Within r2SCAN+rVV10, Te2O5 (space group P21) is found to have a formation energy from the elements of -1.1 eV atom⁻¹.

Within optB88-vdW, rock-salt cerium mononitride is found to have a formation energy from the elements of -1.7 eV atom⁻¹. Measurements on CeN (Fm-3m) find a formation enthalpy of -78.2 kcal/mol (298 K).